- In4Ba5Te4S7 (Imm2): r2SCAN+rVV10 and r2SCAN strongest Raman line 158 cm-1, strongest Raman line percent of area 12, strongest Raman line efficiency 640 ×10⁻⁹ per cm per sr, total Raman efficiency 5100 ×10⁻⁹ per cm per sr, mean electronic permittivity 5.89
- RbNiPu2S4 (Cmcm): r²SCAN magnetisation 0.54 T, spin polarisation at Fermi level 100 %
- TaTi3N4 (Pm-3m), at 300 K: r²SCAN (remark: metallic, and in good metals electrons carry most of the heat; the lattice part leaves out scattering by electrons, so may be too high) electronic thermal conductivity by Wiedemann Franz at 300 K 31 W/(m K), lattice thermal conductivity 26 W/(m K), isotopically pure lattice thermal conductivity 30 W/(m K), lattice thermal conductivity in 100 nm grains 14 W/(m K), lattice thermal diffusivity 8.1 mm²/s, isochoric heat capacity 3.20 MJ/(m³ K), heat capacity weighted anharmonic linewidth percent of frequency 0.76
- SiH on WSi2N4: r2SCAN+rVV10 binding energy 11.13 meV/Å², spacing 2.637 Å, interface dipole 0.051 eV
- TaTi5C6 (P-3m1): GGA-PBEsol volume 10.1 Å³/atom
- CsNaAg2Te2 (P-3m1): r2SCAN+rVV10 density 5.73 g/cm³, energy above competing phases 6 meV/atom, cohesive energy 2.91 eV/atom
- hydrohalite (NaCl·2H2O): HSE calculated band gap 6.63 eV
- CrB-type yttrium monosilicide: r2SCAN+D3(BJ)-ATM volume 21.5 Å³/atom
- PtMgO3 (R3c): r²SCAN largest Pockels coefficient 1.84 pm/V, largest n3r 46.7 pm/V, largest n3r over the permittivity along the field 3.77 pm/V
- Cu3RhLa2 (Pmm2): r²SCAN (remark: metallic, and in good metals electrons carry most of the heat) bulk over shear modulus 5.67, longitudinal sound speed 3.62 km/s, transverse sound speed 1.37 km/s, mean sound speed 1.55 km/s, Debye temperature 168 K, minimum lattice thermal conductivity 0.47 W/(m K)
- DyMn6Sn6 (P6/mmm), (0001) surface: RPBE adsorption energy of N by RPBE -0.49 eV
- InAg2Te3 (P-1), no spin: r2SCAN+rVV10 calculated band gap 0.06 eV
- RhNiLi2O4 (P2/m): r2SCAN+U magnetisation 0.16 T, spin polarisation at Fermi level 100 %
- AlVTa6 (Pm-3): r²SCAN plasma frequency 3.18 eV, rms Fermi velocity 2.67 ×10⁵ m/s, resistivity times mean free path 14.2 ×10⁻¹⁶ Ω m², spin polarisation of current -32 %
- Bi2Ba4O (I4mm), Bi(O) defect: r2SCAN+rVV10 with HSE06 band edges (remark: further charges may be stable) transition level below conduction band (+3/+1) 0.68 eV
- interface of MgTe0.375S0.625 with Cd0.8125Hg0.1875S, (001) orientation, at the in-plane lattice constant of InP: HSE06 with spin–orbit coupling electron barrier from the first layer into the second -1.624 eV, hole barrier from the first layer into the second 0.619 eV, calculated first layer's gap 2.732 eV, calculated second layer's gap 1.727 eV